Computed values

According to AMSET without the carriers' screening of phonons (r2SCAN's bands fitted to HSE06's, with spin-orbit coupling), tetragonal Ag$_2$SiTe$_4$Zn (I$\bar{4}$, #82) has a relative contribution of polar optical phonons to hole scattering in the pure crystal at 600 K of 92 %, a p-type power factor anisotropy at 600 K (AMSET, best-axis peak over worst-axis value at the same doping) of 1.2, a peak thermoelectric power factor (PF) for holes along the most favorable axis calculated with AMSET at 600 K of 18.2 μW/(cm K²), a p-type conductivity at p = 10¹⁹ cm⁻³ and 600 K (AMSET) of 55 S/cm and a hole mobility at p = 10¹⁹ cm⁻³ and 600 K (AMSET) of 34 cm2/V·s.
At the AMSET without the carriers' screening of phonons (r2SCAN's bands fitted to HSE06's, with spin-orbit coupling) level, orthorhombic Cl$_2$Ga (Pnna, #52) shows a relative contribution of polar optical phonons to hole scattering in the pure crystal at 600 K of 86 %, a p-type power factor anisotropy at 600 K (AMSET, best-axis peak over worst-axis value at the same doping) of 3.3, a peak thermoelectric power factor (PF) for holes along the most favorable axis calculated with AMSET at 600 K of 0.6 μW/(cm K²), a p-type conductivity at p = 10¹⁹ cm⁻³ and 600 K (AMSET) of 0.00 S/cm and a hole mobility at p = 10¹⁹ cm⁻³ and 600 K (AMSET) of 0.0 cm2/V·s.
At the AMSET without the carriers' screening of phonons (r2SCAN's bands fitted to HSE06's, with spin-orbit coupling) level, InP shows a relative contribution of polar optical phonons to hole scattering in the pure crystal at 600 K of 90 %, a p-type power factor anisotropy at 600 K (AMSET, best-axis peak over worst-axis value at the same doping) of 1.0, a peak thermoelectric power factor (PF) for holes along the most favorable axis calculated with AMSET at 600 K of 40.0 μW/(cm K²), a p-type conductivity at p = 10¹⁹ cm⁻³ and 600 K (AMSET) of 61 S/cm and a hole mobility at p = 10¹⁹ cm⁻³ and 600 K (AMSET) of 38 cm2/V·s.